Simulation summary

1. Mg2FeIr4Ge3 (P-4m2): r2SCAN cell volume 167.8 Å³, number of atoms in the cell 10
2. CoMoNbTi (F-43m): SCAN volume of the unit cell (Z = 4) 241.6 Å³, volume per atom 15.10 Å³
3. PbCoSc2 (P4/mmm): MACE-MPA-0 (machine-learned potential) unit cell volume 79.13 Å³, number of atoms in the cell 4
4. Al3Li2NiY3 (P-62m): PET-OMat-S (machine-learned potential) unit cell volume 181.7 Å³, number of atoms in the cell 9
5. Ca3Sr3As4P2 (P-62m): r2SCAN unit cell volume (Z = 1) 334.5 Å³
6. Pb2CaI6 (I-4m2): rev-vdW-DF2 cell volume V 854.5 Å³, number of atoms in the cell 18
7. wurtzite HgSe (P63mc): PBE+D3(BJ) unit cell volume (4 atoms) 117.8 Å³
8. TlSr (Pm-3m): r2SCAN unit cell volume 67.28 Å³, number of formula units Z 1, volume per atom 33.64 Å³